| Crystal | Symmetry | Method | Result |
|---|---|---|---|
| rock-salt TiC | - | PET-MAD-S 1.6 (machine-learned potential) | volume of the unit cell 82.04 Å³; number of atoms in the cell 8 |
| Zn₆S₃SeTe₂ | Pmm2 | DFT-LDA | volume of the unit cell (12 atoms) 262.8 Å³ |
| Ti2NbBi | P4/mmm | r²SCAN | volume of the unit cell (Z = 1) 75.76 Å³ |
| Cs₂AgBiBr₆ | Fm3̄m | revTPSS | volume of the unit cell (40 atoms) 1466 Å³ |
| Mg₇Cd₈SnSi₁₆P₃₂ | P2 | r2SCANh | volume of the unit cell (Z = 1) 1347 Å³; volume per atom 21.05 Å³ |
| Pt₂CuAl | Pmmm | GGA-PBEsol | volume of the unit cell 54.43 Å³; number of formula units Z 1; volume per atom 13.61 Å³ |
| Sr₄N₂HI | R3̄m | r²SCAN | volume of the unit cell (hexagonal axes) 560.9 Å³; number of formula units Z 3; volume per atom 23.37 Å³ |
| TiPdNiIn | F4̄3m | M06-SX | volume of the unit cell 243.9 Å³; number of formula units Z 4; volume per atom 15.24 Å³ |
| Magnéli phase W₁₀O₂₉ | - | GGA-PBE | volume of the unit cell 1104 Å³; number of atoms in the cell 78 |
| Li₃Bi₂NpSe₆ | C2/m | r²SCAN | volume of the unit cell (24 atoms) 588.2 Å³ |
| VNi | R3̄m | GGA-PBEsol | volume of the unit cell (hexagonal axes, Z = 3) 69.53 Å³ |
| Mn₃Nb₆O₁₁ | P3̄m1 | r2SCAN+U | volume of the unit cell 245.2 Å³; number of atoms in the cell 20 |
| AgInGe₂O₆ | R3 | r2SCAN+rVV10 | volume of the unit cell (hexagonal axes) 311.3 Å³; number of atoms in the cell 30 |
| Li₂(NH₃)₈Te₂ | P1̄ | r2SCAN+rVV10 | volume of the unit cell (36 atoms) 357.1 Å³; volume per atom 9.920 Å³ |
| Ba₃Sc₃Ge₂SbO₁₄ | P321 | SevenNet-l3i5+D3(BJ) (machine-learned potential) | volume of the unit cell (23 atoms) 362.9 Å³ |
| YAlO2S | P4mm | rev-vdW-DF2 | volume of the unit cell 73.09 Å³; number of atoms in the cell 5 |
| α-Zr | - | GGA-PBE | volume of the unit cell (2 atoms) 46.80 Å³ |
| orthorhombic tridymite (SiO₂) | C222₁ | non-SCC DFTB (tight binding) | volume of the unit cell 333.7 Å³; number of formula units Z 8; volume per atom 13.91 Å³ |
| CaOsCoC₂ | I4̄m2 | DFT-LDA | volume of the unit cell 125.2 Å³; number of formula units Z 2 |
| ZrNbN₂ | P4/mmm | r²SCAN | volume of the unit cell (Z = 1) 45.52 Å³ |
| orthorhombic NiGe | Pnma | PET-OMAD-S (machine-learned potential) | volume of the unit cell 104.8 Å³; number of atoms in the cell 8 |
| Er₂NCl₂ | P3̄m1 | rev-vdW-DF2 | volume of the unit cell (Z = 1) 98.35 Å³ |
| Sc₃Cu₆Ga₅ | Immm | r²SCAN | volume of the unit cell (Z = 2) 423.1 Å³; volume per atom 15.11 Å³ |
| Ba₂Sb₂O₅ | P2₁/c | GGA-PBE | volume of the unit cell 332.8 Å³; number of formula units Z 2 |